Simulation summary

crystal; symmetry; case; theory; remark; result
monoclinic HfO2; P21/c; Ba on Hf's site next to Ti on Hf's site; hybrid DFT (HSE06); "the host may rearrange around Ba_Hf–Ti_Hf(0); the host may rearrange around Ba_Hf(+1); a lower state of Ba_Hf(+1) may be missing"; complex binding energy for Fermi level at the host's own trapped hole's level (positive = bound) 0.25 eV
hexagonal GaN; -; Mg-Ca pair (Mg(Ga)–Ca(Ga)); hybrid DFT (HSE06); -; "complex binding energy for Ca(Ga)^0 + Mg(Ga)^0 → (Ca(Ga)-Mg(Ga))^0 (positive = bound) 0.52 eV; complex binding energy for Ca(Ga)^0 + Mg(Ga)^-1 → (Ca(Ga)-Mg(Ga))^-1 (positive = bound) 0.27 eV; complex binding energy for Ca(Ga)^-1 + Mg(Ga)^-1 → (Ca(Ga)-Mg(Ga))^-2 (positive = bound) -0.52 eV"
monoclinic ZrO2; -; Ge-Ca pair (Ge(Zr)–Ca(Zr)); DFT (r2SCAN); "the host may rearrange around Ca_Zr–Ge_Zr(0); the host may rearrange around Ca_Zr(0)"; complex binding energy for Ca(Zr)^0 + Ge(Zr)^0 → (Ca(Zr)-Ge(Zr))^0 (positive = bound) 0.84 eV